Computed values

EuV2O2F8 (P-1, No. 2) | r2SCAN+rVV10 | average QTAIM atomic volume of Eu 15.7 Å³ | average QTAIM atomic volume of V 6.7 Å³ | average QTAIM atomic volume of O 15.6 Å³ | average QTAIM atomic volume of F 13.0 Å³
MgPdCuAg (F-43m) | r2SCAN meta-GGA | average QTAIM atomic volume of Mg 5.4 Å³ | average QTAIM atomic volume of Pd 21.4 Å³ | average QTAIM atomic volume of Cu 13.4 Å³ | average QTAIM atomic volume of Ag 19.9 Å³
Ba2PuO2(AsO4)2 (C2/m, No. 12) | r2SCAN+U | average QTAIM atomic volume of Ba 25.5 Å³ | average QTAIM atomic volume of Pu 14.5 Å³ | average QTAIM atomic volume of As 8.0 Å³ | average QTAIM atomic volume of O 16.7 Å³
Ba6AgIn2N (P2_1/c, No. 14) | r2SCAN meta-GGA | average QTAIM atomic volume of Ba 34.5 Å³ | average QTAIM atomic volume of Ag 41.5 Å³ | average QTAIM atomic volume of In 68.8 Å³ | average QTAIM atomic volume of N 20.7 Å³
C3H5N4NaO6 (P2_1/c, No. 14) | r2SCAN+rVV10 | average QTAIM atomic volume of Na 8.2 Å³ | average QTAIM atomic volume of C 9.6 Å³ | average QTAIM atomic volume of O 15.0 Å³ | average QTAIM atomic volume of N 9.4 Å³ | average QTAIM atomic volume of H 3.9 Å³
Ba2Cu2S3 (C2/m, No. 12) | r2SCAN+rVV10 | average QTAIM atomic volume of Ba 26.9 Å³ | average QTAIM atomic volume of Cu 18.5 Å³ | average QTAIM atomic volume of S 29.0 Å³
Nb6C3N (R3, No. 146) | r2SCAN meta-GGA | average QTAIM atomic volume of Nb 14.1 Å³ | average QTAIM atomic volume of C 11.3 Å³ | average QTAIM atomic volume of N 10.2 Å³
Sm2Rh3Ge (R-3m, No. 166) | r2SCAN meta-GGA | average QTAIM atomic volume of Sm 17.3 Å³ | average QTAIM atomic volume of Rh 19.3 Å³ | average QTAIM atomic volume of Ge 16.0 Å³
LaRhAl (Pbcm, No. 57) | r2SCAN meta-GGA | average QTAIM atomic volume of La 23.1 Å³ | average QTAIM atomic volume of Rh 28.4 Å³ | average QTAIM atomic volume of Al 12.8 Å³
Ba2Ir4GaGe4 (Cmcm) | r2SCAN meta-GGA | average QTAIM atomic volume of Ba 25.1 Å³ | average QTAIM atomic volume of Ir 22.7 Å³ | average QTAIM atomic volume of Ga 16.7 Å³ | average QTAIM atomic volume of Ge 17.0 Å³
CaMg5(CO3)(PO4)3(OH) (P-1, No. 2) | r2SCAN+rVV10 | average QTAIM atomic volume of Ca 11.9 Å³ | average QTAIM atomic volume of Mg 4.7 Å³ | average QTAIM atomic volume of H 2.1 Å³ | average QTAIM atomic volume of C 3.0 Å³ | average QTAIM atomic volume of P 2.7 Å³ | average QTAIM atomic volume of O 14.7 Å³
La2PdPt3As4 (P-4m2, No. 115) | r2SCAN meta-GGA | average QTAIM atomic volume of La 21.3 Å³ | average QTAIM atomic volume of Pd 18.6 Å³ | average QTAIM atomic volume of Pt 21.6 Å³ | average QTAIM atomic volume of As 17.9 Å³
Sc3MgCu8 (P3m1, No. 156) | r2SCAN meta-GGA | average QTAIM atomic volume of Sc 11.6 Å³ | average QTAIM atomic volume of Mg 6.2 Å³ | average QTAIM atomic volume of Cu 16.7 Å³
CuNiS2 (Cmc21) | r2SCAN meta-GGA | average QTAIM atomic volume of Cu 14.8 Å³ | average QTAIM atomic volume of Ni 10.9 Å³ | average QTAIM atomic volume of S 19.9 Å³
C21H36O8 (P1, No. 1) | r2SCAN+rVV10 | average QTAIM atomic volume of C 7.6 Å³ | average QTAIM atomic volume of H 6.0 Å³ | average QTAIM atomic volume of O 16.3 Å³
C19H13IN2O2 (P21) | r2SCAN+rVV10 | average QTAIM atomic volume of C 9.9 Å³ | average QTAIM atomic volume of H 6.5 Å³ | average QTAIM atomic volume of O 18.4 Å³ | average QTAIM atomic volume of N 13.5 Å³ | average QTAIM atomic volume of I 41.7 Å³
MgIr3B4 (Cmcm, No. 63) | r2SCAN meta-GGA | average QTAIM atomic volume of Mg 5.2 Å³ | average QTAIM atomic volume of Ir 17.1 Å³ | average QTAIM atomic volume of B 7.3 Å³
Au4GaSn (C2/m, No. 12) | r2SCAN meta-GGA | average QTAIM atomic volume of Au 20.6 Å³ | average QTAIM atomic volume of Ga 13.4 Å³ | average QTAIM atomic volume of Sn 17.8 Å³
EuNiO3 (Pnma) | r2SCAN+U | average QTAIM atomic volume of Eu 14.3 Å³ | average QTAIM atomic volume of Ni 7.2 Å³ | average QTAIM atomic volume of O 10.9 Å³
TiNi (I4/mmm, No. 139) | r2SCAN meta-GGA | average QTAIM atomic volume of Ti 10.3 Å³ | average QTAIM atomic volume of Ni 16.5 Å³
Ca5Cu3 (P4/mmm, No. 123) | r2SCAN meta-GGA | average QTAIM atomic volume of Ca 18.7 Å³ | average QTAIM atomic volume of Cu 40.4 Å³
Tl2BaMnBr6 (P2_1/c, No. 14) | r2SCAN+U+rVV10 | average QTAIM atomic volume of Tl 31.8 Å³ | average QTAIM atomic volume of Ba 27.7 Å³ | average QTAIM atomic volume of Mn 12.3 Å³ | average QTAIM atomic volume of Br 38.4 Å³
C3H5N5 (P2_1/c, No. 14) | r2SCAN+rVV10 | average QTAIM atomic volume of C 7.2 Å³ | average QTAIM atomic volume of H 5.2 Å³ | average QTAIM atomic volume of N 12.8 Å³
Y4ScSe7 (Cm, No. 8) | r2SCAN+rVV10 | average QTAIM atomic volume of Y 15.3 Å³ | average QTAIM atomic volume of Sc 11.2 Å³ | average QTAIM atomic volume of Se 32.2 Å³
FeAuTe4 (C2/m, No. 12) | r2SCAN+rVV10 | average QTAIM atomic volume of Fe 12.9 Å³ | average QTAIM atomic volume of Au 22.6 Å³ | average QTAIM atomic volume of Te 29.4 Å³
Tl2Cr2TeS6 (C2/m, No. 12) | r2SCAN meta-GGA | average QTAIM atomic volume of Tl 30.2 Å³ | average QTAIM atomic volume of Cr 10.0 Å³ | average QTAIM atomic volume of Te 18.9 Å³ | average QTAIM atomic volume of S 25.8 Å³
Ba2InGa2Sb4 (C2/m, No. 12) | r2SCAN+rVV10 | average QTAIM atomic volume of Ba 28.5 Å³ | average QTAIM atomic volume of In 24.8 Å³ | average QTAIM atomic volume of Ga 20.6 Å³ | average QTAIM atomic volume of Sb 38.2 Å³
Y5Se5S2 (C2/m, No. 12) | r2SCAN+rVV10 | average QTAIM atomic volume of Y 15.2 Å³ | average QTAIM atomic volume of Se 32.2 Å³ | average QTAIM atomic volume of S 29.9 Å³
C13H16AgClN2 (P-1) | r2SCAN+rVV10 | average QTAIM atomic volume of Ag 24.7 Å³ | average QTAIM atomic volume of C 10.2 Å³ | average QTAIM atomic volume of N 11.0 Å³ | average QTAIM atomic volume of H 6.5 Å³ | average QTAIM atomic volume of Cl 31.8 Å³
La3AgSiTe7 (P6_3, No. 173) | r2SCAN+rVV10 | average QTAIM atomic volume of Ag 22.0 Å³ | average QTAIM atomic volume of La 23.3 Å³ | average QTAIM atomic volume of Si 15.2 Å³ | average QTAIM atomic volume of Te 38.8 Å³
Y2MgC (P6_3/mmc, No. 194) | r2SCAN meta-GGA | average QTAIM atomic volume of Y 18.6 Å³ | average QTAIM atomic volume of Mg 38.5 Å³ | average QTAIM atomic volume of C 20.3 Å³
Ag8ZnAl2 (C2/m, No. 12) | r2SCAN meta-GGA | average QTAIM atomic volume of Ag 18.2 Å³ | average QTAIM atomic volume of Zn 13.9 Å³ | average QTAIM atomic volume of Al 11.2 Å³